DFT results

FePO4 (No. 20)
functional: r²SCAN+U
cell volume V: 370.8 Å³
number of atoms in the cell: 24

SrRu2S4O2 (C2)
functional: MACE-MPA-0 (machine-learned potential)
remark: doubtful: it relaxed to a cell whose proportions differ from the given one's by over 8%
cell volume V (Z = 2): 345.8 Å³
volume per atom: 19.21 Å³